With GGA-PBE, we obtain for B2 YZn a conventional cell volume (Z = 1) of 45.57 Å³ and a volume per atom of 22.78 Å³. Calculations on spinel zinc gallate with SevenNet-0+D3(BJ) (machine-learned potential) yield a unit cell volume (Z = 8) of 593.9 Å³ and a volume per atom of 10.61 Å³. Calculations on actinium iodide (AcI3) (space group Cmcm) with r2SCAN+rVV10 yield a unit cell volume of 659.5 Å³ and a number of formula units Z of 4. With WC, we obtain for mercury zinc telluride (Hg3ZnTe4) (space group Pmm2) a unit-cell volume of 257.3 Å³ and a number of formula units Z of 1. Calculations on Sr3AtO6 (space group R-3) with r²SCAN yield a unit cell volume (hexagonal axes) of 1049 Å³ and a number of formula units Z of 6. With PBE+D3(BJ), we obtain for ZrTiCl8 (space group P2) a unit cell volume of 261.9 Å³ and a number of formula units Z of 1. Calculations on Hf2CO2 (space group P21/m) with r2SCAN+rVV10 yield a cell volume V (Z = 16) of 893.6 Å³. Calculations on beta-Ti3Au (space group Pm-3n) with vdW-DF2 yield a unit-cell volume (Z = 2) of 141.2 Å³.